| Compound | Symmetry | System | Theory | Remark | Result |
|---|---|---|---|---|---|
| monoclinic B4C (boron carbide) | Cm, no. 8 | nitrogen at the carbon position, site 2a at 0.57 0 0.92 | HSE06 | - | ε(+/-) − Ev 2.71 eV; Ec − ε(+/-) 1.08 eV |
| CdI2-type nickel dioxide | - | gadolinium at the nickel position | r2SCAN+rVV10 with HSE06 band edges | 4f levels left out | ε(2+/+) − Ev 1.15 eV; Ec − ε(2+/+) 1.33 eV; ε(+/0) − Ev 1.65 eV; Ec − ε(+/0) 0.83 eV; ε(0/-) − Ev 1.66 eV; Ec − ε(0/-) 0.82 eV |
| triclinic Na4PbO4 (sodium orthoplumbate) | P-1, no. 2 | lead antisite on the sodium site, site 2i at 0.24 0.98 0.57 | HSE06 | further charges may be stable | ε(3+/2+) − Ev 0.88 eV; Ec − ε(3+/2+) 1.94 eV; ε(2+/+) − Ev 0.93 eV; Ec − ε(2+/+) 1.88 eV; ε(+/0) − Ev 2.71 eV; Ec − ε(+/0) 0.11 eV |
| monoclinic AgBi2Se3Cl | P21/m, no. 11 | missing bismuth atom, site 2e at 0.19 0.25 0.93 | r2SCAN+rVV10 with HSE06 band edges | - | ε(+/3-) − Ev 0.42 eV; Ec − ε(+/3-) 0.68 eV |
| orthorhombic SrY2O4 (strontium yttrium oxide) | Cmcm, no. 63 | lanthanum at the strontium position | HSE06 | - | ε(+/0) − Ev 4.67 eV; Ec − ε(+/0) 0.03 eV |
| trigonal Mg2TeSe | P3m1, no. 156 | gadolinium at the magnesium position, site 1a at 0 0 0 | HSE06 | further charges may be stable; 4f levels left out | ε(+/0) − Ev 2.60 eV; Ec − ε(+/0) 0.06 eV |
| cubic Pb2SmAl3O8 | Pn-3m, no. 224 | bismuth at the lead position | HSE06 | further charges may be stable; The perfect crystal gains by a distortion that a defect or a carrier set off in another calculation, so it is probably unstable at 0 K, and these numbers are for the undistorted form; 4f levels left out | ε(+/0) − Ev 3.25 eV; Ec − ε(+/0) 0.83 eV; ε(0/-) − Ev 3.35 eV; Ec − ε(0/-) 0.72 eV |
| orthorhombic Sr2Si | Pnma | Al on Si's site | HSE06 | - | ε(+/0) − Ev 0.14 eV; Ec − ε(+/0) 0.68 eV; ε(0/-) − Ev 0.50 eV; Ec − ε(0/-) 0.32 eV |
| monoclinic GeSiSe3 | C2/m, no. 12 | phosphorus at the silicon position | HSE06 | - | ε(+/-) − Ev 0.64 eV; Ec − ε(+/-) 0.90 eV |
| 4H-silicon carbide | P63mc, no. 186 | chlorine at the carbon position complexed with scandium at the silicon position | r²SCAN | - | ε(2+/+) − Ev 1.75 eV; ε(+/0) − Ev 2.24 eV; ε(0/-) − Ev 2.46 eV; ε(-/2-) − Ev 2.62 eV |
| tetragonal CaAl2Te4 | P4/nbm, no. 125 | aluminum antisite on the calcium site | DD-RSH-CAM | further charges may be stable | ε(+/-) − Ev 0.95 eV; Ec − ε(+/-) 1.25 eV |
| orthorhombic scandium molybdate | - | interstitial scandium | DD-RSH-CAM | - | ε(3+/2+) − Ev 4.29 eV; Ec − ε(3+/2+) 3.10 eV |
| T2-MgAl2C2 | - | vanadium at the magnesium position | HSE06 | - | ε(+/0) − Ev 0.40 eV; Ec − ε(+/0) 2.10 eV |
| h-BN | P63/mmc | K on B's site | r2SCAN+rVV10 with HSE06 band edges | - | ε(+/0) − Ev 0.51 eV; Ec − ε(+/0) 5.01 eV; ε(0/-) − Ev 2.38 eV; Ec − ε(0/-) 3.14 eV; ε(-/2-) − Ev 3.83 eV; Ec − ε(-/2-) 1.69 eV |
| NdBi2O4Br | P4/mmm | Nd vacancy | r2SCAN with HSE06 band edges | further charges may be stable; 4f levels left out | ε(2+/2-) − Ev 0.80 eV; Ec − ε(2+/2-) 1.34 eV; ε(2-/3-) − Ev 0.96 eV; Ec − ε(2-/3-) 1.18 eV |
| rock-salt strontium selenide | Fm-3m, no. 225 | oxygen at the selenium position | HSE06 | further charges may be stable | ε(2+/0) − Ev 0.06 eV; Ec − ε(2+/0) 3.01 eV |
| tetragonal CdZnSe2 | P-4m2, no. 115 | hydrogen interstitial defect | HSE06 | - | ε(+/-) − Ev 1.64 eV; Ec − ε(+/-) 0.20 eV |
| tetragonal Be2GeSiAs4 | I-4, no. 82 | lithium at the beryllium position, site 2c at 0 0.5 0.25 | r2SCAN with HSE06 band edges | - | ε(0/-) − Ev 0.04 eV; Ec − ε(0/-) 1.21 eV |
| orthorhombic AgVO3·H2O | Pnma, no. 62 | silicon at the vanadium position | r2SCAN+rVV10 with HSE06 band edges | further charges may be stable | ε(0/-) − Ev 1.34 eV; Ec − ε(0/-) 1.99 eV |
| 2H-WS2 | P63/mmc | W vacancy | HSE06 | v_W(-3) may not be converged | ε(2-/3-) − Ev 1.44 eV; Ec − ε(2-/3-) 0.07 eV |
| AlN (aluminum nitride) | - | gallium at the aluminum position complexed with zirconium at the aluminum position | HSE06 | - | ε(+/0) − Ev 4.62 eV; Ec − ε(+/0) 0.98 eV; ε(0/-) − Ev 5.28 eV; Ec − ε(0/-) 0.31 eV |
| anosovite-type tantalum(V) nitride | - | silicon at the tantalum position, site 8f at 0 0.13 0.56 | r2SCAN with HSE06 band edges | further charges may be stable | ε(3+/-) − Ev 0.98 eV; Ec − ε(3+/-) 1.26 eV |
| B1 scandium nitride | - | sulfur at the nitrogen position | HSE06 | further charges may be stable | ε(+/0) − Ev 0.92 eV; Ec − ε(+/0) 0.00 eV |
| sinoite (disilicon dinitride oxide) | - | fluorine at the oxygen position complexed with a missing silicon atom | PBE0 | - | ε(-/2-) − Ev 3.18 eV |
| PtI3 | C2/c | interstitial H | HSE06 | - | ε(+/0) − Ev 0.98 eV; Ec − ε(+/0) 0.02 eV |
| tetragonal NaBH4 (sodium borohydride) | P42/nmc, no. 137 | copper interstitial defect | r2SCAN with HSE06 band edges | further charges may be stable | ε(3+/2+) − Ev 0.74 eV; Ec − ε(3+/2+) 6.88 eV; ε(2+/+) − Ev 0.94 eV; Ec − ε(2+/+) 6.68 eV |
| skutterudite iridium triphosphide | - | sulfur at the phosphorus position | r2SCAN with HSE06 band edges | - | ε(0/-) − Ev 0.20 eV; Ec − ε(0/-) 0.52 eV |
| 2H-tungsten diselenide | - | nitrogen at the selenium position complexed with niobium at the tungsten position | HSE06 | - | ε(0/-) − Ev 0.36 eV; Ec − ε(0/-) 1.09 eV; ε(-/2-) − Ev 0.84 eV; Ec − ε(-/2-) 0.60 eV |
| monoclinic InGaZnO4 (IGZO) | P2/m, no. 10 | tin at the indium position complexed with a missing gallium atom, an ordered alloy | PBE0 | the host may rearrange around Sn_In–v_Ga(+1) | ε(+/-) − Ev 1.67 eV |
| scheelite-type SrMoO4 | I41/a | interstitial H | HSE06 | - | ε(+/0) − Ev 3.83 eV; Ec − ε(+/0) 1.41 eV; ε(0/-) − Ev 4.92 eV; Ec − ε(0/-) 0.33 eV |
| monoclinic C9H6CrO3 (benzene chromium tricarbonyl) | P21/m, no. 11 | fluorine at the oxygen position, site 4f at 0.43 0.06 0.28 | r2SCAN+rVV10 with HSE06 band edges | - | ε(+/0) − Ev 1.55 eV; Ec − ε(+/0) 2.63 eV; ε(0/-) − Ev 3.45 eV |
| orthorhombic Sr2ZnPdO5 | Cmc21, no. 36 | strontium antisite on the zinc site | HSE06 | - | ε(0/-) − Ev 1.83 eV; Ec − ε(0/-) 0.08 eV |